We ran r2SCAN+rVV10 on monoclinic Ca₂Sc₃Sb₄ (P2₁/c) and found that its magnetization is 0.047 T and its spin polarization ratio at the Fermi level is 63 %. When tetragonal PbAm₂O₂ (I4/mmm) is calculated with r²SCAN, the magnetization is 1.27 T and the spin polarization ratio at the Fermi level is 82 %. When monoclinic MnSbTe (P2₁/c) is calculated with r2SCAN+rVV10, the magnetization is 0.59 T and the spin polarization ratio at the Fermi level is 71 %. When monoclinic Rb₂MnFeBr₆ (C2/m) is calculated with r2SCAN+U+rVV10, the magnetization is 0.040 T. We ran r2SCAN+U on rhombohedral RbK₂UF₆ (R3) and found that its magnetization is 0.16 T. When Hf3Au5 (P4/mmm) is calculated with r²SCAN, the magnetization is 0.025 T and the spin polarization ratio at the Fermi level is -10 %. When triclinic Np₂I₈Br (P1) is calculated with r2SCAN+rVV10, the magnetization is 0.026 T. We ran r²SCAN on tetragonal FeNi₁₄P (P4/mmm) and found that its magnetization is 0.82 T and its spin polarization ratio at the Fermi level is -69 %.